DFT results

[HSE06] fluorite-type lanthanum dihydride: unit-cell volume (12 atoms) = 180.0 Å³, volume per atom = 15.00 Å³
[SevenNet-l3i5 (machine-learned potential)] V11Cr (Cmmm): unit cell volume (24 atoms) = 317.6 Å³